Simulation summary

Q: What does r2SCAN+DMFT at 600 K give for N4Si2V (P6_3/mmc) (double counting: following, bands: r2scan, kelvin: 600)?
A: The magnetic-ion share of the DMFT DOS at the gap edge where that share is smaller (0 if gapless or if a wide band sets the gap) is 0.00 %.

Task: estimate the r2SCAN+DMFT at 600 K with a fixed double counting result for YMoFe11 (Imm2).
Answer: magnetic-ion share of the DMFT DOS at the gap edge where that share is smaller (0 if gapless or if a wide band sets the gap) 0.00 % and DMFT average long-lived local moment per Fe atom 1.22 μB

Q: What does r2SCAN+DMFT at 600 K give for Ba10Cu5O17 (Immm) (double counting: following, bands: r2scan, kelvin: 600)?
A: The magnetic-ion share of the DMFT DOS at the gap edge where that share is smaller (0 if gapless or if a wide band sets the gap) is 0.00 %.